r²SCAN gives Pt2NiAl3 [Fmmm] a N(E) within ~0.4 eV of EF of 0.562 states/eV per atom and a total-energy difference E − E(ordered P-4m2) of 30.80 meV per atom.
optPBE-vdW predicts that Sr12Ag2MgIn [Cmmm] has a N(E) within ~0.4 eV of EF of 1.037 states/eV per atom.
r2SCAN-L predicts that neutral oxygen in an interstitial position (O_i) in Al3BN2P2 [P3m1, no. 156] (32-atom cell) has a N(E) within ~0.4 eV of EF of 0.080 states/eV per atom.
r2SCAN+rVV10 predicts that Te substituting for Se in Pd2SeS3 [P21] (1 in 4) has a N(E) within ~0.4 eV of EF of 0.134 states/eV per atom.
r2SCAN+D3(BJ) gives the neutral tellurium vacancy (V_Te) in TiZrSe3Te [P3m1, no. 156] (54-atom cell) a N(E) within ~0.4 eV of EF of 0.374 states/eV per atom.
r2SCAN+rVV10+SOC gives Rh4Ru [C2/m, no. 12] a N(E) within ~0.4 eV of EF of 1.161 states/eV per atom.
HSE06 gives a gallium substitutional on silicon (Ga_Si) in AuSrSi [P-6m2, no. 187] (1 in 8) a N(E) within ~0.4 eV of EF of 0.452 states/eV per atom.
TASK gives a neutral indium-on-zirconium antisite defect (In_Zr) in In4ZrSc5 [P4/mmm, no. 123] (40-atom cell) a N(E) within ~0.4 eV of EF of 0.734 states/eV per atom.
r2SCAN+SOC gives a neutral platinum-on-germanium antisite defect (Pt_Ge) (site 3 of 3) in AlPt3Ca2Ge4 [P-4m2, no. 115] (30-atom cell) a N(E) within ~0.4 eV of EF of 0.409 states/eV per atom.
vdW-DF predicts that D019 SnTi3 [P63/mmc, no. 194] has a N(E) within ~0.4 eV of EF of 1.255 states/eV per atom.
MGGAC gives Al2GaCa2 [C2/m, no. 12] a N(E) within ~0.4 eV of EF of 0.373 states/eV per atom.
LDA gives Sn2GeSi [P63mc] a N(E) within ~0.4 eV of EF of 0.234 states/eV per atom.